Calculated properties

With r2SCAN, we obtain for IrPdB (Fdd2) a bulk modulus K of 249 GPa.
Calculations on Pr₃GeO₅(PO₄) (P2₁/c) with r2SCAN yield a bulk modulus K of 110 GPa.